1. PbMnOsO6 (P-31c): r2SCAN+U states at Fermi level with spin-orbit coupling 0.22 per eV per atom
2. SnMo6Se8 (R-3): r2SCAN states at Fermi level with spin-orbit coupling 0.44 per eV per atom
3. Ba2Pt4Sn3Bi (P-4m2): r2SCAN states at Fermi level with spin-orbit coupling 0.52 per eV per atom
4. Ta4Nb (I4/m): r2SCAN states at Fermi level with spin-orbit coupling 1.31 per eV per atom, cohesive energy with spin-orbit coupling 7.28 eV/atom
5. Y4BiSb3 (Pm-3m): r2SCAN+rVV10 states at Fermi level with spin-orbit coupling 0.10 per eV per atom
6. Rh4AuIn3 (P4/mmm): r2SCAN states at Fermi level with spin-orbit coupling 0.45 per eV per atom
7. Tl2MnV2Te6 (C2/m): r2SCAN+rVV10 states at Fermi level with spin-orbit coupling 0.41 per eV per atom
8. BaSrAgAu (F-43m): r2SCAN states at Fermi level with spin-orbit coupling 0.69 per eV per atom
9. CaPtZn2Ga (Imm2): r2SCAN states at Fermi level with spin-orbit coupling 0.44 per eV per atom
10. Sr2ScZn3Sn4 (P-4m2): r2SCAN states at Fermi level with spin-orbit coupling 0.36 per eV per atom
11. Hf4SiC2As (P-6m2): r2SCAN states at Fermi level with spin-orbit coupling 0.32 per eV per atom
12. HfNbP (Pnma): r2SCAN states at Fermi level with spin-orbit coupling 0.42 per eV per atom, cohesive energy with spin-orbit coupling 6.38 eV/atom
13. Sc3Pt4Al7 (C2/m): r2SCAN states at Fermi level with spin-orbit coupling 0.44 per eV per atom, cohesive energy with spin-orbit coupling 5.15 eV/atom
14. ThIn (Pbcm): r2SCAN states at Fermi level with spin-orbit coupling 0.81 per eV per atom
15. La3NiGa3Sn2 (P-62m): r2SCAN states at Fermi level with spin-orbit coupling 0.58 per eV per atom
16. La5Zn2Te (I4/mcm): r2SCAN states at Fermi level with spin-orbit coupling 0.98 per eV per atom
17. Ta2Fe3Si (P63/mmc): r2SCAN states at Fermi level with spin-orbit coupling 0.95 per eV per atom, cohesive energy with spin-orbit coupling 5.96 eV/atom
18. La2Cu3ZnSn4 (P-4m2): r2SCAN states at Fermi level with spin-orbit coupling 0.28 per eV per atom
19. Ca3Au3Ga2 (Cmcm): r2SCAN states at Fermi level with spin-orbit coupling 0.51 per eV per atom
20. CuAuAl4 (P4/mmm): r2SCAN states at Fermi level with spin-orbit coupling 0.26 per eV per atom
21. Pd14PtAg (Amm2): r2SCAN states at Fermi level with spin-orbit coupling 1.29 per eV per atom
22. FrCl8 (C2/m): r2SCAN+rVV10 states at Fermi level with spin-orbit coupling 0.11 per eV per atom
23. TaPdGa (I4mm): r2SCAN states at Fermi level with spin-orbit coupling 0.38 per eV per atom
24. PtAsP (P21/c): r2SCAN states at Fermi level with spin-orbit coupling 0.03 per eV per atom